Simulation summary

Calculations on SmRuSi (space group P4/nmm) with DFT (r2SCAN) yield a vibrational entropy (50 K) of 11.1 J/(mol K), a vibrational entropy (100 K) of 33.3 J/(mol K), a vibrational entropy (200 K) of 70.2 J/(mol K), a vibrational entropy (298 K) of 96.3 J/(mol K), a vibrational entropy (600 K) of 146.4 J/(mol K) and a vibrational entropy (1000 K) of 183.9 J/(mol K).
With r2SCAN+rVV10, we obtain for K₄OBr₂ (space group I4/mmm) a vibrational entropy (50 K) of 63.0 J/(mol K), a vibrational entropy (100 K) of 142.1 J/(mol K), a vibrational entropy (200 K) of 244.3 J/(mol K), a vibrational entropy (298 K) of 310.1 J/(mol K), a vibrational entropy (600 K) of 429.1 J/(mol K) and a vibrational entropy (1000 K) of 518.0 J/(mol K).
With DFT (r2SCAN), we obtain for La₄FeOS₆ (space group Cm) a vibrational entropy (50 K) of 49 J/(mol K), a vibrational entropy (100 K) of 138 J/(mol K), a vibrational entropy (200 K) of 289 J/(mol K), a vibrational entropy (298 K) of 395 J/(mol K), a vibrational entropy (600 K) of 595 J/(mol K) and a vibrational entropy (1000 K) of 746 J/(mol K).
Calculations on lithium rubidium molybdate (RbLiMoO₄) (space group Cc) with DFT (r2SCAN) yield a vibrational entropy (50 K) of 28.7 J/(mol K), a vibrational entropy (100 K) of 68.6 J/(mol K), a vibrational entropy (200 K) of 132.3 J/(mol K), a vibrational entropy (298 K) of 181.3 J/(mol K), a vibrational entropy (600 K) of 284.2 J/(mol K) and a vibrational entropy (1000 K) of 368.9 J/(mol K).